Calculated properties

Y2FeAlO6 (space group P21/c), at 300 K by r2SCAN+U → median free path (heat carriers) 64 nm, median speed (heat carriers) 4.0 km/s, median lifetime (heat carriers) 13 ps
Cu2CdSiTe2Se2 (space group No. 42), evaluated at temperature T = 300 K by r2SCAN+rVV10 → median free path (heat carriers) 99 nm, median speed (heat carriers) 1.9 km/s, median lifetime (heat carriers) 43 ps
hafnium disulfide (HfS2) (space group No. 11), evaluated at temperature T = 300 K by DFT (r2SCAN) → median free path (heat carriers) 60 nm, median speed (heat carriers) 2.4 km/s, median lifetime (heat carriers) 22 ps
MnRh2Te2Se2 (space group C2/m), at 300 K by DFT (r2SCAN) → median free path (heat carriers) 16 nm, median speed (heat carriers) 2.0 km/s, median lifetime (heat carriers) 7.8 ps
stannite-type CZTS, evaluated at temperature T = 300 K by DFT (r2SCAN) → median free path (heat carriers) 180 nm, median speed (heat carriers) 2.5 km/s, median lifetime (heat carriers) 70 ps
α-triphosphorus pentanitride (space group No. 15), evaluated at temperature T = 300 K by DFT (r2SCAN) → median free path (heat carriers) 9.4 nm, median speed (heat carriers) 4.5 km/s, median lifetime (heat carriers) 2.3 ps
Sr3Mn2O6 (space group No. 167), evaluated at temperature T = 300 K by r2SCAN+U → median free path (heat carriers) 32 nm, median speed (heat carriers) 3.4 km/s, median lifetime (heat carriers) 7.8 ps
YBi2O4Br (space group No. 123), evaluated at temperature T = 600 K by DFT (r2SCAN) → median free path (heat carriers) 15 nm, median speed (heat carriers) 2.2 km/s, median lifetime (heat carriers) 6.8 ps
Na2Li3FeO4 (space group No. 58), evaluated at temperature T = 300 K by r2SCAN+U → median free path (heat carriers) 20 nm, median speed (heat carriers) 3.8 km/s, median lifetime (heat carriers) 5.3 ps
RbNdP4O12 (space group C2/c), at 600 K by DFT (r2SCAN) → median free path (heat carriers) 3.0 nm, median speed (heat carriers) 2.1 km/s, median lifetime (heat carriers) 1.6 ps
RbGaSbH (space group No. 156), evaluated at temperature T = 300 K by r2SCAN+rVV10 → median free path (heat carriers) 15 nm, median speed (heat carriers) 1.8 km/s, median lifetime (heat carriers) 8.2 ps
CsSmS2 (space group R-3m), at 300 K by r2SCAN+rVV10 → median free path (heat carriers) 24 nm, median speed (heat carriers) 1.9 km/s, median lifetime (heat carriers) 13 ps
CoSnF6 (space group No. 148), evaluated at temperature T = 600 K by r2SCAN+U → median free path (heat carriers) 7.2 nm, median speed (heat carriers) 2.8 km/s, median lifetime (heat carriers) 2.6 ps
Ru2ZrGe (space group No. 225), evaluated at temperature T = 300 K by DFT (r2SCAN) → median free path (heat carriers) 24 nm, median speed (heat carriers) 2.8 km/s, median lifetime (heat carriers) 9.9 ps
alpha-Na2PtO3 (space group No. 15), evaluated at temperature T = 300 K by DFT (r2SCAN) → median free path (heat carriers) 38 nm, median speed (heat carriers) 2.9 km/s, median lifetime (heat carriers) 12 ps
aluminum monoselenide (AlSe) (space group No. 194), evaluated at temperature T = 300 K by r2SCAN+rVV10 → median free path (heat carriers) 96 nm, median speed (heat carriers) 2.4 km/s, median lifetime (heat carriers) 37 ps
cobalt titanate (CoTiO3) (space group No. 148), evaluated at temperature T = 300 K by r2SCAN+U → median free path (heat carriers) 54 nm, median speed (heat carriers) 3.9 km/s, median lifetime (heat carriers) 10 ps
Y2GeSe4 (space group No. 227), evaluated at temperature T = 300 K by r2SCAN+rVV10 → median free path (heat carriers) 15 nm, median speed (heat carriers) 1.6 km/s, median lifetime (heat carriers) 7.3 ps
cadmium sulfide (CdS) (space group No. 160), evaluated at temperature T = 300 K by r2SCAN+rVV10 → median free path (heat carriers) 100 nm, median speed (heat carriers) 1.8 km/s, median lifetime (heat carriers) 52 ps
SrSnSe3 (space group Pnma), at 600 K by r2SCAN+rVV10 → median free path (heat carriers) 5.6 nm, median speed (heat carriers) 1.9 km/s, median lifetime (heat carriers) 2.8 ps
Ca2NbN3 (space group No. 36), evaluated at temperature T = 300 K by DFT (r2SCAN) → median free path (heat carriers) 68 nm, median speed (heat carriers) 3.9 km/s, median lifetime (heat carriers) 15 ps
SrMn(BO3)2 (space group No. 148), evaluated at temperature T = 600 K by r2SCAN+U → median free path (heat carriers) 17 nm, median speed (heat carriers) 3.7 km/s, median lifetime (heat carriers) 4.6 ps
double perovskite La2NiTiO6, evaluated at temperature T = 600 K by r2SCAN+U → median free path (heat carriers) 31 nm, median speed (heat carriers) 3.2 km/s, median lifetime (heat carriers) 6.5 ps
Bi2NiO6 (space group No. 136), evaluated at temperature T = 600 K by r2SCAN+U → median free path (heat carriers) 23 nm, median speed (heat carriers) 2.7 km/s, median lifetime (heat carriers) 7.5 ps